Within CHGNet 0.3.0 (machine-learned potential), NiAu in C2/m is found to have a unit cell volume of 116.0 Å³, a number of formula units Z of 4 and a volume per atom of 14.50 Å³.

Within vdW-DF3-opt2, Bi2GeTe4 in R-3m is found to have a unit cell volume (hexagonal axes) of 678.5 Å³ and a number of formula units Z of 3.

Within r2SCAN, LaAu4ZnIn in I-4m2 is found to have a unit cell volume (14 atoms) of 281.0 Å³ and a volume per atom of 20.07 Å³.

Hf2CAl in R3m was studied in r2SCAN, where its unit cell volume (hexagonal axes) equals 198.7 Å³ and its number of formula units Z equals 3.

β-Co was studied in CHGNet 0.3.0 (machine-learned potential), where its unit cell volume (4 atoms) equals 43.04 Å³.

Nb6GePt in Pm-3 was studied in r2SCAN, where its unit cell volume (8 atoms) equals 137.5 Å³.

LiCa5Mg9P9S in P3m1 was studied in HSE06, where its unit cell volume (50 atoms) equals 1064 Å³.

Within PBEsol, Zn2GeO4 in Imma is found to have a unit cell volume (56 atoms) of 590.3 Å³.

Ca2LaTaO6 in R-3 was studied in HSE06, where its unit cell volume (hexagonal axes, 30 atoms) equals 432.8 Å³.

BaScGe in P4/nmm was studied in r2SCAN+rVV10, where its unit cell volume equals 175.3 Å³, its number of atoms in the cell equals 6 and its volume per atom equals 29.21 Å³.

NbMn2 in P63/mmc was studied in RPBE, where its unit cell volume equals 163.4 Å³, its number of atoms in the cell equals 12 and its volume per atom equals 13.62 Å³.

Within r2SCAN, PbTiO2Se in P4/mmm is found to have a unit cell volume (Z = 1) of 82.50 Å³.

Al5Zn in Pmma was studied in PBEsol, where its unit cell volume equals 192.4 Å³ and its number of atoms in the cell equals 12.

SMoO6 in P4212 was studied in r2SCAN, where its unit cell volume equals 213.3 Å³ and its number of formula units Z equals 2.

Within HSE06, Ca3Mo2O7 in Cmc21 is found to have a unit cell volume (Z = 4) of 602.9 Å³.

Within r2SCAN, Sc2Pd4Zn3 in C2/m is found to have a unit cell volume (Z = 2) of 278.8 Å³.